First-principles data

compound, space group, system, functional, remark, result
CuHgInTe3, No. 8, holes, HSE06 with spin–orbit coupling, -, (S²σ/τ)_max at T = 300 K subject to abs(S) ≥ 100 μV/K 4.1 ×10¹⁰ W/(m K² s); (S²σ/τ)_max at T = 600 K subject to abs(S) ≥ 100 μV/K 15 ×10¹⁰ W/(m K² s)
BaAl2Te4, No. 125, Al-on-Te antisite defect (AlTe), HSE06, further charges may be stable, (3+/+) CTL above the VBM 0.70 eV; (3+/+) CTL below the CBM 1.56 eV; (+/0) CTL above the VBM 1.43 eV; (+/0) CTL below the CBM 0.83 eV; (0/-) CTL above the VBM 1.91 eV; (0/-) CTL below the CBM 0.34 eV
ScVAs, Pnma, -, r²SCAN, -, EFG tensor eigenvalue Vzz for Sc -1.15 ×10²¹ V/m²; Sc-site field-gradient asymmetry parameter 0.77; size of the Sc NMR quadrupolar coupling CQ 6.14 MHz; highest zero-field quadrupole resonance frequency of the Sc nuclei 1.23 MHz; EFG tensor eigenvalue Vzz for V -2.44 ×10²¹ V/m²; V-site field-gradient asymmetry parameter 0.22
LiGeBr3, No. 161, -, r2SCAN+rVV10, -, energy above the hull (EAH) 17 meV atom⁻¹; cohesive energy 3.04 eV atom⁻¹; mass density 3.84 g/cc
Y5Mg13Cu5, No. 63, -, r²SCAN, -, Y 4d projected DOS at the Fermi level (states/eV per Y atom) 1.22; Cu 3d projected DOS at the Fermi level (states/eV per Cu atom) 0.071
Nb3Pd2, No. 139, ε_biax = -1.5% in the (001) plane, PBEsol, -, lowest zone-center optical phonon frequency (negative if imaginary) 84.74 cm^-1
LaInSe2, No. 4, -, PBEsol, doubtful: it relaxed to a cell whose proportions differ from the given one's by over 8%, lowest zone-center optical phonon frequency (negative if imaginary) 27.60 cm^-1
ZrWRe2N6, No. 146, -, r²SCAN, -, "phonon mean-free-path at a normalised accumulated thermal conductivity of 0.5 at 300 K (Peierls–Boltzmann equation, r²SCAN) 10.5 nm; four-phonon contribution to the total scattering rate of heat-carrying phonons at 300 K (BTE, r2SCAN) 5.7 %"